Computed values

* rhombohedral Al₆Ga₃Zn₂ in R-3m: r2SCAN mean interband ε2 from 800 to 2500 nm 84
* amorphous Mo₆₄Ni₂₀Si₉Co₇: r2SCAN (remark: a learned potential made the glass) density 9.364 g/cm³, mean coordination 12.56, mean bond length 2.739 Å, formation energy 0.103 eV/atom
* cubic CoGeRhTi in F-43m: r2SCAN interband onset 0.84 eV, sunlight absorbed by an opaque piece 49 %, daylight through a 10 nm film 14 %, mean interband ε2 from 800 to 2500 nm 11
* monoclinic InNa₂Rb₂SbTe₈Ti₄ in Cm: r2SCAN density 5.00 g/cm³, energy above competing phases 62 meV/atom, cohesive energy 3.40 eV/atom, states at Fermi level 0.15 per eV per atom
* tetragonal BiCa₄ClSe₂ in I4/mmm: PBEsol (remark: doubtful) static dielectric constant 16.1
* F-43m TbNiSb(110) on Imma Zn2SnO4(100) [spinel (110)]: r2SCAN+rVV10 work of separation 2.09 J/m², shortest distance across 2.22 Å, interface dipole -0.75 eV
* orthorhombic IrOSc₃ in Cmcm: r2SCAN interband ε2 (0.5 eV) 56, interband ε2 (0.75 eV) 35, interband ε2 (1 eV) 23, interband ε2 (1.25 eV) 22, interband ε2 (1.5 eV) 23, interband ε2 (2 eV) 13
* monoclinic CdCu₂GeSe₃Te in Cm: r2SCAN + spin-orbit coupling (remark: The undoped crystal's own electrons and holes change the coefficient by 10 μV/K or more up to 10¹⁸ per cm³ at 300 K, up to 10¹⁹ at 600 K and up to 10²⁰ at 900 K, and the second set's often at heavier doping and lower temperature too. Those values, of which some even have their sign reversed, hang on the gap, and on giving electrons and holes the same relaxation time. r2SCAN usually makes a gap too narrow. HSE06 gives these bands a gap of 0.72 eV) undoped Seebeck coefficient (best conducting, 300 K) -170 μV/K, undoped Seebeck coefficient (best conducting, 600 K) -117 μV/K, undoped Seebeck coefficient (best conducting, 900 K) -63 μV/K, undoped Seebeck coefficient (second, 300 K) -117 μV/K, undoped Seebeck coefficient (second, 600 K) -77 μV/K, undoped Seebeck coefficient (second, 900 K) -101 μV/K
* Pm6WO12 in R-3: r2SCAN volume 14.8 Å³ per atom
* rhombohedral potassium chromite in R-3m: r2SCAN+U bulk modulus 129 GPa
* rhombohedral AlB₆O₁₈Sr₆Y in R-3, neutral O vacancy defect, O-rich: r2SCAN formation energy 6.61 eV
* Ce₀.₀₇₅Ti₀.₉₂₅O₂ in Pbca, random mixed crystal: r2SCAN mean nearest neighbour distances (Ti–O) 1.97 Å, mean nearest neighbour distances (Ce–O) 2.20 Å
* hexagonal CoKO₉P₃(11-20) slab in P-6c2, outermost layer 2 O (out of 5 O), subsurface half a plane of P₂O₄, O, P, 3 O (out of 5 O) and P, from the bulk band edges: r2SCAN+U surface ionization energy 6.27 eV
* orthorhombic Cu₂RbTaTe₄ in Ama2: r2SCAN+rVV10 energy above hull 0.0 meV/atom, cohesive energy 3.96 eV/atom, density 6.08 g/cm³, formation energy with spin-orbit coupling -0.523 eV/atom
* Sc7Al3 in Immm: r2SCAN magnetisation 0.16 T, spin polarisation at Fermi level 49 %
* tetragonal CoPdZn₆ in P4/mmm: r2SCAN volume 13.3 Å³ per atom
* TlCr3S5 in C2/m: r2SCAN bulk modulus 58 GPa
* amorphous SiO₂-GeO₂-TiO₂-BaO (22 mol% GeO₂, 22 mol% TiO₂ and 6 mol% BaO, balance SiO₂): r2SCAN+rVV10 (remark: a learned potential made the glass) electronic dielectric constant 2.72, static dielectric constant 6.72
* tetragonal BeGeN₂ in P4₁2₁2: TASK calculated excess of the least direct gap over the band gap in TASK 0.06 eV
* Tl2MnF5·H2O in Cmcm: r2SCAN+U+rVV10 mean field temperature 157 K, Curie Weiss temperature -159 K; vs observed: Curie-Weiss temperature = -470 K (magnetic susceptibility)
* triclinic CuGe₁₂P₃Si₁₆ in P1: r2SCAN field gradient Vzz (Cu) -2.38 ×10²¹ V/m², field gradient's asymmetry (Cu) 0.56, quadrupole coupling size (Cu) 12.6 MHz, highest NQR line (Cu) 6.64 MHz
* Zn8TeSe7 in F-43m: r2SCAN + spin-orbit coupling undoped Seebeck coefficient (900 K) -543 μV/K
* CuAlCr4S8 in F-43m, at 300 K: r2SCAN frequency below which heat is carried in 100 nm grains (50%) 77 cm-1, frequency below which heat is carried in 100 nm grains (90%) 199 cm-1
* orthorhombic NNiO₅P in Pmn2₁: r2SCAN+U+rVV10 electron effective mass 13.00 electron masses